Crystal; Symmetry; System; Functional; Result
CdSe6Br2; C2/m; -; r2SCAN+rVV10; electron effective mass m* 0.64 m₀
CrGeOS; R3m; -; r2SCAN+rVV10; "principal component of the electric field gradient at the chromium site 3.51 ×10²¹ V/m²; chromium electric field gradient (EFG) asymmetry parameter 0.34; magnitude of the Cr quadrupole coupling constant 12.7 MHz; max. NQR freq. (Cr) 6.48 MHz; principal component of the electric field gradient at the germanium site -3.22 ×10²¹ V/m²; germanium electric field gradient (EFG) asymmetry parameter 0.46"
CaAgSbTe3; P21/m; Sb on Ca's site; r2SCAN+rVV10 with HSE06 band edges; "donor level (+/0) above E_v 0.62 eV; donor level (+/0) below E_c 0.60 eV; acceptor level (0/-) above E_v 0.89 eV; acceptor level (0/-) below E_c 0.33 eV"
ZnRh₃Cr₂; P4/mmm; -; HSE06; "D(E) averaged from about 0.2 eV below to about 0.2 eV above E_F 0.467 states/eV per atom; spin polarization near E_F 45.70 %; maximum site-projected spin moment 3.063 μ_B"